Simulation summary

crystal & space group & functional & result \\
\hline
Sr2CaRuO6 & P21/c & DFT (r2SCAN) & volume of the conventional unit cell 272.4 Å³; number of atoms in the cell 20 \\
C₄H₂Cl₂N₄O₂ & C2/c, No. 15 & r2SCAN+rVV10 & volume of the conventional unit cell 1422 Å³; number of formula units Z 8 \\
In & R-3m & DFT-LDA & volume of the conventional unit cell (hexagonal axes) 74.82 Å³; number of atoms in the cell 3 \\
Mg₅FeC₆O₁₈ & P3̄, No. 147 & DFT (r2SCAN) & volume of the conventional unit cell 280.2 Å³; number of atoms in the cell 30 \\
Mg₃Hg₃SSe₅ & P3m1, No. 156 & hybrid DFT (HSE06) & volume of the conventional unit cell (12 atoms) 327.9 Å³; volume per atom 27.32 Å³ \\
MgZn7SSe7 & P3m1 & DFT (PBEsol) & volume of the conventional unit cell (16 atoms) 358.4 Å³; volume per atom 22.40 Å³ \\
Ru₂ScBa₃O₉ & P3̄m1, No. 164 & DFT (r2SCAN) & volume of the conventional unit cell 199.5 Å³; number of atoms in the cell 15 \\
PaCsB₂O₆ & Pmn2₁, No. 31 & DFT (r2SCAN) & volume of the conventional unit cell 343.8 Å³; number of formula units Z 2 \\